Computed values

At the r2SCAN and r2SCAN+rVV10 level, orthorhombic Al2SSe2 in Imm2 shows an optical dielectric constant of 5.08, an ionic contribution to the dielectric constant of 2.69, a refractive index of 2.25, a linear birefringence of 0.047, a sub-bandgap reflectance of 0.149 and an αel of 16.4 Å³ per formula unit.

According to r2SCAN+rVV10, tetragonal AgIn2PSe2 in I-4m2 has an n-type DOS effective mass of 0.062 mₑ, a conduction band effective density of states Nc at 300 K of 3.9e+17 cm^-3, an energy difference between the first and second conduction bands of 1.69 eV, a hole effective mass of 0.65 mₑ, a valence-band density-of-states effective mass of 1.5 mₑ and a valence-band effective DOS at 300 K of 4.5e+19 cm^-3.

At the DFT (r2SCAN) level, orthorhombic Au2Ga3Mg3 in Cmcm shows a small-sphere absorption in water over the 400–700 nm range of 13 μm²/μm³ and a small-sphere absorption in water over the 700–1350 nm range of 3.4 μm²/μm³.

According to r2SCAN+U, monoclinic Mn3O8Sr2 in C2/m has a TN of 14 K, a magnetic transition temperature from mean-field theory (MFT) of 33 K, a Curie-Weiss temperature θCW of 7.2 K, a magnon bandwidth W of 10 meV and a fastest spin-wave speed of 1.7 km s⁻¹.

At the DFT (r2SCAN) level, Au2CuAl in P4/mmm shows a small-sphere absorption in water over the 400–700 nm range of 20 μm²/μm³ and a small-sphere absorption in water over the 700–1350 nm range of 2.9 μm²/μm³.

According to DFT (r2SCAN), MgRhIrSi in F-43m has a formation energy from the elements of -0.70 eV/atom.

According to DFT (PBEsol), orthorhombic FeMnPt2 in Pmmm (remark: not the ground state; without LO-TO splitting) has a top zone-centre optical mode of 251 cm^-1.

According to DFT (r2SCAN), Y4Mg3In in R-3m has a plasma frequency of 2.79 eV, a root mean square (RMS) electron velocity on the Fermi surface of 3.01 ×10⁵ m/s, a figure of merit ρ0λ of 20.4 ×10⁻¹⁶ Ω m², a lowest plasma frequency ωp of 2.76 eV, a ħω_p (max) of 2.80 eV and a ρλ product along the best axis of 20.0 ×10⁻¹⁶ Ω m².

At the DFT (r2SCAN) level, LaPdAgSi2 in I-4m2 shows a density of states at the Fermi energy of 0.36 per eV per atom.

According to DFT (r2SCAN), Pd3ScO6 in Cmmm has a density of states at the Fermi energy of 0.26 per eV per atom.

At the DFT (r2SCAN) level, FeNiP in P4/nmm shows a distance between the nearest iron and phosphorus atoms of 2.20 Å and a distance between the nearest nickel and phosphorus atoms of 2.26 Å.

At the DFT (r2SCAN) level, tetragonal RuS4Sc5 in I4/m (remark: the magnetic order is undecided) shows a magnetic moment per atom of 0.00 μB per atom.